Computed values

Crystal & Symmetry & Method & Result \\
\hline
diamond cubic Si & Fd-3m & DFT (PBE) & volume of the conventional unit cell 163.5 Å³; number of atoms in the cell 8; volume per atom 20.44 Å³ \\
lead mercury oxide PbHg$_{2}$O$_{4}$ & C2/m & r2SCAN meta-GGA & volume of the conventional unit cell 219.4 Å³; number of atoms in the cell 14 \\
TiSCl & Pmmn & r2SCAN+rVV10 & volume of the conventional unit cell 119.2 Å³; number of formula units Z 2 \\
Co$_{6}$ZrGe$_{3}$Si$_{3}$ & P$\bar{6}$m2 & PET-OMAD-S (machine-learned potential) & volume of the conventional unit cell (Z = 1) 159.2 Å³ \\
intermetallic Nb$_{2}$Ni & P6$_{3}$/mmc & DFT (PBEsol) & volume of the conventional unit cell (6 atoms) 91.03 Å³ \\
MnAuInTe3 & Pnma & r2SCAN+rVV10 & volume of the conventional unit cell (Z = 4) 648.2 Å³ \\
strontium magnesium titanium oxide SrMgTi$_{2}$O$_{6}$ & I4mm & DFT (PBE) & volume of the conventional unit cell 269.4 Å³; number of atoms in the cell 20 \\
sodium cobalt arsenide NaCoAs & P4/nmm & r2SCAN meta-GGA & volume of the conventional unit cell (Z = 2) 104.6 Å³ \\